Compound; Space group; Method; Remark; Result
Th13N14; P-1, triclinic; DFT (r2SCAN); -; magnetic moment per formula unit 0.00 μB
K2NaZrSeBrF4; I4mm, tetragonal; SCAN; -; total spin moment 0.00 μB/formula unit
Ca8Si17O36F12; P2; DFT (r2SCAN); -; net moment per formula unit 0.00 μB
LiCePu2S4; P2/m, monoclinic; DFT (r2SCAN); -; magnetic moment 0.00 μB/formula unit
Zr2Cu2Zn; P4/mbm; DFT-PBEsol; -; magnetic moment 0.00 μB per formula unit
L21 Ru2VGa; -; DFT (r2SCAN); -; total magnetic moment 0.00 μB per formula unit
Ba5Pd4Cu4; Immm; r2SCAN+rVV10; -; net magnetic moment 0.00 μB per formula unit
Zr4FeCu3; P4/mmm, tetragonal; hybrid DFT (HSE06); -; total spin moment per formula unit 2.45 μB
VSn2O6; C2/m, monoclinic; DFT (r2SCAN); -; total magnetic moment 1.00 μB/formula unit
ScFe; Pm-3m; hybrid DFT (HSE06); -; magnetic moment per formula unit 1.71 μB
Bi2GeS5; P-1, triclinic; r2SCAN+rVV10; -; magnetic moment 0.00 μB/formula unit
Ti2Ge; I4/mmm, tetragonal; DFT (r2SCAN); -; magnetic moment 0.00 μB per formula unit
NbCo3S4; P-43m, cubic; DFT (LDA); not the ground state; net moment 5.55 μB/formula unit
TlGaTe2; I4/mcm, tetragonal; r2SCAN+rVV10; -; total spin moment per formula unit 0.00 μB
K2Zn3Se4; Ibam; DFT (r2SCAN); -; magnetic moment per formula unit 0.00 μB
CaIn2P2; P6_3/mmc, hexagonal; r2SCAN+rVV10; -; total magnetic moment 0.00 μB/formula unit